{"compound": "O8 V2 Zn3", "space_group": "P-1", "method": "HSE06 hybrid DFT", "conventional cell volume [Å³]": 163.6, "number of atoms in the cell": 13, "volume per atom [Å³]": 12.58}
{"compound": "Ge1 Ta1", "space_group": "P6_3/mmc", "method": "SCAN", "conventional cell volume [Å³]": 85.06, "number of atoms in the cell": 4}
{"compound": "Ba3 La1 O4", "space_group": "C2/m", "method": "r2SCAN meta-GGA", "conventional cell volume (Z = 2) [Å³]": 319.0}
{"compound": "HInS2", "space_group": "R3m", "method": "r2SCAN meta-GGA", "conventional cell volume (hexagonal axes) [Å³]": 254.3, "number of formula units Z": 3}
{"compound": "Ir2 Ru1 Si2", "space_group": "P-3m1", "method": "r2SCAN meta-GGA", "conventional cell volume [Å³]": 69.93, "number of formula units Z": 1, "volume per atom [Å³]": 13.99}
{"compound": "As1 Ir1 Si1", "space_group": "Pmn2_1", "method": "r²SCAN+rVV10", "conventional cell volume [Å³]": 97.02, "number of formula units Z": 2, "volume per atom [Å³]": 16.17}
{"compound": "Al4 Ga1 In5 P6 Sb4", "space_group": "Cm", "method": "r2SCAN meta-GGA", "conventional cell volume (40 atoms) [Å³]": 1060}
{"compound": "Ag2 Cu2 Ir3", "space_group": "I4mm", "method": "r2SCAN meta-GGA", "conventional cell volume (Z = 2) [Å³]": 201.6, "volume per atom [Å³]": 14.40}
{"compound": "C3 N3 Nb1 Ru1 Ti4", "space_group": "Pm", "method": "PET-MAD-S 1.6 (machine-learned potential)", "conventional cell volume [Å³]": 121.6, "number of atoms in the cell": 12, "volume per atom [Å³]": 10.13}
{"compound": "As2 Ni1 Zr3", "space_group": "Pnma", "method": "r2SCAN meta-GGA", "conventional cell volume (Z = 4) [Å³]": 431.3, "volume per atom [Å³]": 17.97}
{"compound": "Br5 Li2 Pd1", "space_group": "Cmcm", "method": "r²SCAN+rVV10", "conventional cell volume (Z = 4) [Å³]": 820.2, "volume per atom [Å³]": 25.63}
{"compound": "Ca1 O24 Sr7 Ta6 V2", "space_group": "R32", "method": "r2SCAN meta-GGA", "conventional cell volume (hexagonal axes) [Å³]": 1531, "number of formula units Z": 3}
{"compound": "ordered HgSe0.5Te0.5", "space_group": "R3m", "method": "Stillinger-Weber (force field)", "conventional cell volume (hexagonal axes) [Å³]": 370.0, "number of atoms in the cell": 12}
{"compound": "Cd1 Mg1 Te3 Zn1", "space_group": "Imm2", "method": "r2SCAN meta-GGA", "conventional cell volume (12 atoms) [Å³]": 389.5, "volume per atom [Å³]": 32.45}
{"compound": "ordered Al0.5Ga0.5", "space_group": "P4/mmm", "method": "DFT-LDA", "conventional cell volume (2 atoms) [Å³]": 32.54, "volume per atom [Å³]": 16.27}
{"compound": "Ge1 Si4 Sn3", "space_group": "Cm", "method": "DFT (PBEsol)", "conventional cell volume [Å³]": 405.1, "number of formula units Z": 2}